Calculations on a C–Zn defect pair (C_P–Zn_In) in cubic InP (F-43m) with HSE06 yield a double acceptor level (-2/-1) above E_v of 0.44 eV and a double acceptor level (-2/-1) below E_c of 0.91 eV.

With r²SCAN, we obtain for B3 Ir3 Sc1 (P6_3/m) a Drude plasma energy ħΩ_p of 4.08 eV, a √⟨v_F²⟩ of 4.80 ×10⁵ m/s, a ρλ of 14.9 ×10⁻¹⁶ Ω m², an ω_p,min of 2.04 eV, an ω_p,max of 6.44 eV and a resistivity × MFP along the best axis of 6.10 ×10⁻¹⁶ Ω m².

With HSE06, we obtain for Cr1 H6 K1 Na2 (P2_1/c) a calculated energy band gap of 4.10 eV.

With r²SCAN, we obtain for Ca3 Mg1 O6 Tc1 (R-3c) a maximum on-site magnetic moment of 1.62 Bohr magnetons, a J_s of 0.00 T and a magnetic energy difference ΔE = E_other − E_FM (lowest-energy other order) of -34 meV per magnetic atom.

Calculations on Al1 Cr1 (Pm-3m) with PBEsol yield a bulk modulus B of 123 GPa.

Calculations on 1L α-In2Se3 (tetrahedral In down) supported on Mo (111) with r2SCAN+rVV10 (remark: the sheet didn't stay whole) yield an unrelaxed work of adhesion of 4.87 J/m², an interfacial separation d_int of 1.34 Å, a contact work function of 4.14 eV and a vacuum level change (sheet-covered minus bare surface) of 1.30 eV.

Calculations on Ag6 La2 Y1 (P6/mmm) with r²SCAN yield a La 5d PDOS per atom integrated over occupied states of 2.3, an E_F-referenced center of mass of the occupied La 5d partial DOS of -2.05 eV, a La 4f PDOS per atom integrated over occupied states of 0.2, an E_F-referenced center of mass of the occupied La 4f partial DOS of -1.87 eV, an Y 4d PDOS per atom integrated over occupied states of 2.0 and an E_F-referenced center of mass of the occupied Y 4d partial DOS of -1.95 eV.

Calculations on n-type carriers in Mg2 Se1 Te1 (Cm) with r2SCAN + SOC yield a thermopower at 600 K for a doping level of 1e+18 cm⁻³ of -394 uV/K, a thermopower at 600 K for a doping level of 1e+19 cm⁻³ of -208 uV/K and a thermopower at 600 K for a doping level of 1e+20 cm⁻³ of -103 uV/K.

With r²SCAN, we obtain for Mg3 P4 Pd7 (C2/m) a reflectance at 450 nm of 43 %, a reflectance at 550 nm of 42 %, a reflectance at 633 nm of 48 % and a reflectance at 650 nm of 50 %.

With r²SCAN, we obtain for Bi3 Cl1 O4 (C2/c) a chlorine electric field gradient (V_zz) of 2.65 ×10²¹ V/m², a η of the EFG at Cl of 0.85, an unsigned quadrupole coupling constant (QCC) of Cl of 5.23 MHz and a highest-frequency Cl NQR line of 2.91 MHz.

Calculations on Co4 Ni3 Sn7 (P6/mmm) with r²SCAN yield a crystal density of 8.78 g/cm^3, an energy above the convex hull of competing phases of 49 meV per atom, a cohesion energy of 4.02 eV/atom and a DOS at E_F of 0.50 per eV per atom.

With HSE12s, we obtain for Pt2 Se8 Sn1 Ti1 (C2/m) a density of states within about 0.4 eV of the Fermi energy of 0.140 states/eV per atom.

Calculations on Cs6CdPb8 (Pa-3) with r2SCAN+rVV10 yield a net magnetic moment μ of 0.00 Bohr magnetons per atom.

Calculations on La6 Pd1 Rh3 (P2_1/m) with r²SCAN yield an atomic volume of 29.2 Å³ per atom.

Calculations on Ga1 In2 Mg1 (P4/mmm) with r²SCAN yield an atomic volume of 22.2 Å³ per atom.

With PBEsol, we obtain for Mo3 Ta2 W3 (Pmmn) ((2+2) SL) a ΔH_f of -0.11 eV/atom.

With r2SCAN+U, we obtain for Sr2TiNbO6 (P4/mmm) a J_s of 0.024 T and a spin polarization at the Fermi level of 11 %.

With r2SCAN+U, we obtain for MgFeF6 (P-1) (at 300 K) an intragrain lattice thermal conductivity along a for a grain size of 100 nm of 3.8 W m-1 K-1, a κ_L ∥ b (within one 100 nm grain) of 3.2 W m-1 K-1 and a grain-interior phonon thermal conductivity parallel to c at 100 nm grain size of 4.5 W m-1 K-1.

Calculations on Rh2 Ru1 Sc3 (P4/mmm) with r²SCAN yield an elastic modulus c11 of 259 GPa, an elastic modulus c12 of 100 GPa, an elastic modulus c13 of 93.1 GPa, an elastic modulus c33 of 268 GPa, an elastic modulus c44 of 55.7 GPa and an elastic modulus c66 of 54.4 GPa.

With r2SCAN+U+rVV10, we obtain for Br2 Fe2 O5 Sr3 (I4/mmm) a one-dimensional r.m.s. amplitude of vibration of strontium atoms at 298 K of 0.093 Å, a one-dimensional r.m.s. amplitude of vibration of iron atoms at 298 K of 0.071 Å, a one-dimensional r.m.s. amplitude of vibration of oxygen atoms at 298 K of 0.098 Å and a one-dimensional r.m.s. amplitude of vibration of bromine atoms at 298 K of 0.101 Å.

Calculations on As4 La1 Pd4 Sr3 (C2/m) with HSE06 (remark: doubtful) yield a density of states within about 0.4 eV of the Fermi energy of 0.289 states/eV per atom and an alloy formation enthalpy from the P63/mmc parent compounds LaPdAs and SrPdAs of -3.901 meV per atom.

Calculations on valence-band holes in O2 S1 Tm2 (P-3m1) with r2SCAN + SOC yield a thermopower at 600 K for a doping level of 1e+18 cm⁻³ of 672 uV/K, a thermopower at 600 K for a doping level of 1e+19 cm⁻³ of 475 uV/K, a thermopower at 600 K for a doping level of 1e+20 cm⁻³ of 282 uV/K and a thermopower at 600 K for a doping level of 1e+21 cm⁻³ of 111 uV/K.

Calculations on Bi2 Ga1 Ni1 O6 (R3) (for T = 600 K) with r2SCAN+U yield a median heat-carrier MFP of 25 nm, a median velocity of the phonons responsible for heat conduction of 2.4 km s⁻¹ and a median phonon scattering time for heat-carrying modes of 8.8 ps.

Calculations on Tl3Cu2Cl4F2 (I4/mmm) with r²SCAN yield a magnitude of the Cu spin magnetic moment with spin-orbit coupling of 0.22 Bohr magnetons.